Task: estimate the r2SCAN with HSE06 band edges result for the Cl(O) defect in O-form phosphorus(V) oxide (Wyckoff 16b, (x, y, z) = (0.08, 0.31, 0.02)) (remark: further charges may be stable).
Answer: transition level ε(-1/+1) measured from the VBM 4.62 eV and transition level ε(-1/+1) measured down from the CBM 3.00 eV

Task: estimate the HSE06 hybrid DFT result for Sr on Ag's site in YAgSe2 in P212121.
Answer: transition level ε(0/+1) measured from the VBM 2.01 eV and transition level ε(0/+1) measured down from the CBM 0.05 eV

Q: What does r2SCAN with HSE06 band edges give for interstitial Be in ZnBe2S3 in Fdd2?
A: The transition level ε(+1/+2) measured from the VBM is 3.23 eV, the transition level ε(+1/+2) measured down from the CBM is 0.87 eV, the transition level ε(0/+1) measured from the VBM is 3.44 eV, the transition level ε(0/+1) measured down from the CBM is 0.66 eV, the transition level ε(-1/0) measured from the VBM is 3.57 eV and the transition level ε(-1/0) measured down from the CBM is 0.53 eV.

Q: What does HSE06 hybrid DFT give for interstitial O in Ba3SiO5 in I4/mcm (remark: further charges may be stable)?
A: The transition level ε(-2/0) measured from the VBM is 2.73 eV and the transition level ε(-2/0) measured down from the CBM is 2.29 eV.

Q: What does r2SCAN with HSE06 band edges give for Cr on Ga's site in BaGa2Si2O8 in C2/c (site 8f at 0.13 0.43 0.89)?
A: The transition level ε(+1/+2) measured from the VBM is 1.08 eV, the transition level ε(+1/+2) measured down from the CBM is 4.92 eV, the transition level ε(0/+1) measured from the VBM is 3.32 eV and the transition level ε(0/+1) measured down from the CBM is 2.68 eV.

Q: What does r2SCAN with HSE06 band edges give for the Mg(Lu) defect in Lu₃B₅O₁₂ in Pmna (on the 8i (0.14, 0.0, 0.31) site) (remark: further charges may be stable)?
A: The transition level ε(-1/0) measured from the VBM is 1.38 eV and the transition level ε(-1/0) measured down from the CBM is 5.79 eV.

Q: What does DD-RSH-CAM give for the In(Cd) defect in Cu₂CdSnTe₃S in Cm?
A: The transition level ε(0/+1) measured from the VBM is 0.85 eV and the transition level ε(0/+1) measured down from the CBM is 0.02 eV.

Task: estimate the DD-RSH-CAM result for K on Ba's site in Ba2InSbSe5 in Cmc21 (site 4a at 0 0.13 0.38) (remark: By its imaginary polar vibration the perfect crystal would distort at 0 K, and these numbers are for the undistorted form).
Answer: transition level ε(-1/0) measured from the VBM 0.00 eV and transition level ε(-1/0) measured down from the CBM 1.71 eV

Q: What does HSE06 hybrid DFT give for the Hᵢ defect in ordered Sr₀.₈Ca₀.₂O in I4/m?
A: The transition level ε(-1/+1) measured from the VBM is 3.45 eV and the transition level ε(-1/+1) measured down from the CBM is 1.44 eV.

Task: estimate the HSE06 hybrid DFT result for the N(Se) defect in Zn₃TeSe₂ in Cc (Wyckoff site 4a, x = 0.39, y = 0.25, z = 0.63).
Answer: transition level ε(-1/0) measured from the VBM 0.06 eV and transition level ε(-1/0) measured down from the CBM 2.21 eV

Q: What does r2SCAN with HSE06 band edges give for the Ni(Mg) defect in ordered MgSiAs₁.₅P₀.₅ in C2?
A: The transition level ε(0/+1) measured from the VBM is 0.20 eV, the transition level ε(0/+1) measured down from the CBM is 1.63 eV, the transition level ε(-1/0) measured from the VBM is 1.15 eV and the transition level ε(-1/0) measured down from the CBM is 0.68 eV.

Q: What does HSE06 hybrid DFT give for the V(Cu) defect in La₃Cu₃Sb₄ in I-43d?
A: The transition level ε(-1/0) measured from the VBM is 0.02 eV and the transition level ε(-1/0) measured down from the CBM is 0.51 eV.

Q: What does r2SCAN with HSE06 band edges give for the Zn(Li) defect in B1 lithium hydride (remark: further charges may be stable)?
A: The transition level ε(-1/+1) measured from the VBM is 3.93 eV and the transition level ε(-1/+1) measured down from the CBM is 0.04 eV.

Task: estimate the r2SCAN with HSE06 band edges result for the Fe(Hf) defect in ordered Sr₀.₇₅Ca₀.₂₅HfO₃ in Pm (Wyck. 2c, x/a = 0.49, y/b = 0.25, z/c = 0.97).
Answer: transition level ε(0/+1) measured from the VBM 1.81 eV and transition level ε(0/+1) measured down from the CBM 4.10 eV

Q: What does HSE06 hybrid DFT give for the Hᵢ defect in ordered Mg₀.₂₅Cd₀.₇₅Se in P-43m?
A: The transition level ε(-1/+1) measured from the VBM is 1.82 eV and the transition level ε(-1/+1) measured down from the CBM is 0.22 eV.

Q: What does PBE0 give for a Hᵢ-Zr(Ga) pair in monoclinic gallia?
A: The transition level ε(0/+2) measured from the VBM is 4.19 eV.

Task: estimate the r2SCAN with HSE06 band edges result for the N(O) defect in Sr₅Ga₆O₁₄ in P2₁/c (Wyck. 4e, frac. coords [0.34, 0.24, 0.64]).
Answer: transition level ε(+2/+3) measured from the VBM 0.41 eV, transition level ε(+2/+3) measured down from the CBM 4.36 eV, transition level ε(-1/0) measured from the VBM 2.58 eV and transition level ε(-1/0) measured down from the CBM 2.19 eV

Task: estimate the DD-RSH-CAM result for the Zr(Pr) defect in CsPrS₂ in R-3m (remark: further charges may be stable; 4f levels left out).
Answer: transition level ε(0/+1) measured from the VBM 3.37 eV and transition level ε(0/+1) measured down from the CBM 0.35 eV

Task: estimate the r2SCAN+rVV10 with HSE06 band edges result for the V(Y) defect in YAgTe₂ in P-42₁m.
Answer: transition level ε(-3/-2) measured from the VBM 0.20 eV and transition level ε(-3/-2) measured down from the CBM 1.25 eV

Task: estimate the r2SCAN with HSE06 band edges result for the Mg(Tb) defect in alpha-terbium sesquisulfide (Wyck. 4c, x/a = 0.01, y/b = 0.25, z/c = 0.19) (remark: 4f levels left out).
Answer: transition level ε(0/+1) measured from the VBM 0.34 eV, transition level ε(0/+1) measured down from the CBM 0.99 eV, transition level ε(-1/0) measured from the VBM 0.41 eV and transition level ε(-1/0) measured down from the CBM 0.92 eV

Q: What does r2SCAN with HSE06 band edges give for the N(S) defect in ordered Mg₀.₅Hg₀.₂₅Zn₀.₂₅S in I-42m?
A: The transition level ε(+1/+2) measured from the VBM is 0.37 eV, the transition level ε(+1/+2) measured down from the CBM is 2.42 eV, the transition level ε(-1/+1) measured from the VBM is 0.93 eV and the transition level ε(-1/+1) measured down from the CBM is 1.86 eV.

Q: What does r2SCAN with HSE06 band edges give for the V(F) defect in caesium hexafluorobismuthate in R-3?
A: The transition level ε(0/+1) measured from the VBM is 2.91 eV, the transition level ε(0/+1) measured down from the CBM is 2.49 eV, the transition level ε(-1/0) measured from the VBM is 4.50 eV and the transition level ε(-1/0) measured down from the CBM is 0.90 eV.

Task: estimate the r2SCAN with HSE06 band edges result for the V(Nb) defect in double perovskite Ba₂TmNbO₆ (remark: 4f levels left out).
Answer: transition level ε(-1/+3) measured from the VBM 1.53 eV, transition level ε(-1/+3) measured down from the CBM 2.97 eV, transition level ε(-5/-1) measured from the VBM 2.03 eV and transition level ε(-5/-1) measured down from the CBM 2.46 eV

Q: What does HSE06 hybrid DFT give for the Seᵢ defect in ordered Mg₀.₅Zn₀.₅Se in Cm (remark: further charges may be stable)?
A: The transition level ε(0/+2) measured from the VBM is 0.25 eV, the transition level ε(0/+2) measured down from the CBM is 2.74 eV, the transition level ε(-2/0) measured from the VBM is 2.87 eV and the transition level ε(-2/0) measured down from the CBM is 0.12 eV.

Q: What does DD-RSH-CAM give for the V(S) defect in tin(IV) sulfide in Fd-3m (remark: further charges may be stable)?
A: The transition level ε(0/+2) measured from the VBM is 1.85 eV and the transition level ε(0/+2) measured down from the CBM is 0.66 eV.

Task: estimate the r2SCAN with HSE06 band edges result for Be vacancy in Cd2BeO3 in Cmc21 (remark: further charges may be stable).
Answer: transition level ε(0/+2) measured from the VBM 0.82 eV, transition level ε(0/+2) measured down from the CBM 1.33 eV, transition level ε(-2/0) measured from the VBM 1.58 eV and transition level ε(-2/0) measured down from the CBM 0.57 eV

Task: estimate the r2SCAN with HSE06 band edges result for the C(N) defect in Sr₂BN₂F in Pnma (Wyck. 4c, x/a = 0.15, y/b = 0.25, z/c = 0.93).
Answer: transition level ε(0/+1) measured from the VBM 0.60 eV, transition level ε(0/+1) measured down from the CBM 3.14 eV, transition level ε(-1/0) measured from the VBM 1.66 eV and transition level ε(-1/0) measured down from the CBM 2.08 eV

Task: estimate the HSE06 hybrid DFT result for the Cl(S) defect in AgPS in Pnma.
Answer: transition level ε(-1/+1) measured from the VBM 0.50 eV and transition level ε(-1/+1) measured down from the CBM 0.39 eV

Task: estimate the r2SCAN+rVV10 with HSE06 band edges result for the V(S) defect in orthorhombic germanium(IV) sulfide in Fdd2 (Wyckoff 16b, (x, y, z) = (0.06, 0.37, 0.82)).
Answer: transition level ε(0/+2) measured from the VBM 0.89 eV, transition level ε(0/+2) measured down from the CBM 2.63 eV, transition level ε(-1/0) measured from the VBM 2.42 eV, transition level ε(-1/0) measured down from the CBM 1.10 eV, transition level ε(-2/-1) measured from the VBM 2.79 eV and transition level ε(-2/-1) measured down from the CBM 0.74 eV

Q: What does DD-RSH-CAM give for Ta vacancy in Ba2YTaO6 in Fm-3m (remark: The perfect crystal gains by a distortion that a defect or a carrier set off in another calculation, so it is probably unstable at 0 K, and these numbers are for the undistorted form)?
A: The transition level ε(+2/+3) measured from the VBM is 2.19 eV, the transition level ε(+2/+3) measured down from the CBM is 4.03 eV, the transition level ε(-1/+2) measured from the VBM is 2.40 eV and the transition level ε(-1/+2) measured down from the CBM is 3.82 eV.

Q: What does HSE06 hybrid DFT give for a Li(Zn)-Ga(Zn) pair in indium gallium zinc oxide in P2/m (alloy with ordered site occupancy)?
A: The transition level ε(0/+1) measured from the VBM is 0.24 eV and the transition level ε(0/+1) measured down from the CBM is 2.75 eV.

Q: What does r2SCAN meta-GGA give for the Nᵢ defect in amorphous O-Al-Hf (25 at.% Al and 12.5 at.% Hf, balance O) (averaged over sites) (remark: the same calculation in HSE06 failed its lab check; a learned potential made the glass)?
A: The transition level ε(-3/0) measured from the VBM is 2.07 eV.